{"compound": "Sr2LaBiO6", "space_group": "R-3", "system": "n-type carriers", "method": "r2SCAN + SOC", "highest power factor over relaxation time (300 K) [×10¹⁰ W/(m K² s)]": 10, "highest power factor over relaxation time (600 K) [×10¹⁰ W/(m K² s)]": 28, "highest power factor over relaxation time (900 K) [×10¹⁰ W/(m K² s)]": 42}